Crystal, Symmetry, Theory, Result
La6Al3Se14, "P3, #143", r²SCAN+rVV10, energy above hull 32 meV/atom; cohesive energy 5.10 eV/atom; states at Fermi level 0.33 per eV per atom; unenhanced Sommerfeld coefficient 17.9 mJ/(mol K²); density 5.58 g/cm³
Ag2(PF6)F2, P-3m1, r²SCAN, energy above hull 78 meV/atom; cohesive energy 3.54 eV/atom; states at Fermi level 0.08 per eV per atom; unenhanced Sommerfeld coefficient 2.1 mJ/(mol K²); density 4.32 g/cm³
NbPd14Zn, "P4/mmm, #123", r²SCAN, energy above hull 33 meV/atom; cohesive energy 4.31 eV/atom; states at Fermi level 0.86 per eV per atom; unenhanced Sommerfeld coefficient 32.3 mJ/(mol K²); density 11.45 g/cm³
Hf4GaAsN2, "P-6m2, #187", r²SCAN, energy above hull 112 meV/atom; cohesive energy 6.38 eV/atom; states at Fermi level 0.33 per eV per atom; unenhanced Sommerfeld coefficient 6.24 mJ/(mol K²); density 12 g/cm³; formation energy with spin-orbit coupling -1.284 eV/atom
Nb3Al2C, "P4_132, #213", r²SCAN, energy above hull 0.0 meV/atom; cohesive energy 6.24 eV/atom; states at Fermi level 0.29 per eV per atom; unenhanced Sommerfeld coefficient 4.08 mJ/(mol K²); density 6.41 g/cm³
Mn2Pu3N6, "I4/mmm, #139", r²SCAN, energy above hull 0.0 meV/atom; cohesive energy 5.28 eV/atom; states at Fermi level 0.68 per eV per atom; unenhanced Sommerfeld coefficient 17.7 mJ/(mol K²); density 11.57 g/cm³; formation energy with spin-orbit coupling -1.214 eV/atom
Sc5Pt2As, "I4/mcm, #140", r²SCAN, energy above hull 86 meV/atom; cohesive energy 5.39 eV/atom; states at Fermi level 0.66 per eV per atom; unenhanced Sommerfeld coefficient 12.48 mJ/(mol K²); density 7.15 g/cm³; formation energy with spin-orbit coupling -1.097 eV/atom
FeNiRhPd, "Pmmm, #47", r²SCAN, energy above hull 34 meV/atom; cohesive energy 4.83 eV/atom; states at Fermi level 0.48 per eV per atom; unenhanced Sommerfeld coefficient 4.52 mJ/(mol K²); density 10.3 g/cm³
D019 Fe3Sn, "P6_3/mmc, #194", r²SCAN, energy above hull 64 meV/atom; cohesive energy 4.25 eV/atom; states at Fermi level 0.56 per eV per atom; unenhanced Sommerfeld coefficient 5.32 mJ/(mol K²); density 8.38 g/cm³; formation energy with spin-orbit coupling 0.065 eV/atom
Sc2Nb4In3C3, "C2/c, #15", r²SCAN, energy above hull 0.0 meV/atom; cohesive energy 5.95 eV/atom; states at Fermi level 0.45 per eV per atom; unenhanced Sommerfeld coefficient 12.8 mJ/(mol K²); density 7.05 g/cm³
SnSe3, "P2_1/m, #11", r²SCAN+rVV10, energy above hull 153 meV/atom; cohesive energy 3.07 eV/atom; states at Fermi level 0.14 per eV per atom; unenhanced Sommerfeld coefficient 1.32 mJ/(mol K²); density 5.42 g/cm³; formation energy with spin-orbit coupling -0.176 eV/atom
Ti3SnN2, "P6_3/mmc, #194", r²SCAN, energy above hull 33 meV/atom; cohesive energy 5.88 eV/atom; states at Fermi level 0.60 per eV per atom; unenhanced Sommerfeld coefficient 8.52 mJ/(mol K²); density 6.37 g/cm³; formation energy with spin-orbit coupling -1.402 eV/atom
Y5Rh3, "P4/ncc, #130", r²SCAN, energy above hull 0.0 meV/atom; cohesive energy 5.35 eV/atom; states at Fermi level 0.67 per eV per atom; unenhanced Sommerfeld coefficient 12.64 mJ/(mol K²); density 6.61 g/cm³
Ce2Pd3Si3, Pmmn, r²SCAN, energy above hull 0.0 meV/atom; cohesive energy 5.23 eV/atom; states at Fermi level 0.73 per eV per atom; unenhanced Sommerfeld coefficient 13.84 mJ/(mol K²); density 7.40 g/cm³
C15 LaOs2, Fd-3m, r²SCAN, energy above hull 87 meV/atom; cohesive energy 6.75 eV/atom; states at Fermi level 1.07 per eV per atom; unenhanced Sommerfeld coefficient 7.59 mJ/(mol K²); density 14.98 g/cm³; formation energy with spin-orbit coupling -0.056 eV/atom
Ca5Mg2Zn, "Pbam, #55", r²SCAN, energy above hull 42 meV/atom; cohesive energy 1.99 eV/atom; states at Fermi level 0.82 per eV per atom; unenhanced Sommerfeld coefficient 15.44 mJ/(mol K²); density 2.01 g/cm³